| Crystal | Symmetry | Case | Functional | Result |
|---|---|---|---|---|
| MoSTe | R3m | -1.5% biaxial strain in the (0001) plane | PBE0 | calculated band gap 1.5 eV |
| KFeCr2Te3 | P21/m | - | PBE | V/N 25 Å³ per atom |